According to r2SCAN meta-GGA, YIrGa4 (#63) has a theoretical E_gap of 0.00 eV.
According to r2SCAN meta-GGA, Ti4Ga3 (P6/mmm) (remark: metallic, and in good metals electrons carry most of the heat) has an electronic contribution to the thermal conductivity at room temperature (Wiedemann–Franz law) of 43 W m-1 K-1, a Pugh's ductility index (B/G) of 1.24, a compressional wave velocity of 6.64 km/s, a shear wave velocity of 4.14 km/s, a mean sound velocity v_m of 4.56 km/s, a Debye temperature of 544 K and a minimum lattice thermal conductivity κ_min of 1.3 W m-1 K-1.
According to r2SCAN+rVV10, P31c Si3N4(10-10) on Fm-3m Rb2S(110) has an ideal work of separation (W_sep) of 2.13 J/m2, a smallest cross-interface atomic separation of 2.12 Å and an interfacial dipole of 3.03 eV.
At the r2SCAN meta-GGA level, MgNiPdSn (#216) shows a second-order elastic constant C11 of 153 GPa, a second-order elastic constant C12 of 114 GPa and a second-order elastic constant C44 of 71.3 GPa.
According to DFT (PBEsol), CoAg2Ni6Cu6 (#42) (P = 2 GPa) has a volume per atom of 11.5 Å^3/atom.
According to HSE06 hybrid DFT, SrLaCoO4 (#63) has a theoretical E_gap of 2.56 eV.
At the r2SCAN+SOC level, SrCaTeSe (#160) shows a Seebeck coefficient at zero doping and T = 900 K of -378 uV/K.
According to HSE06 hybrid DFT, the (110) surface plane of K3Sb2 (#15) (d_slab = 19.3 Å) has a WF of 2.07 eV.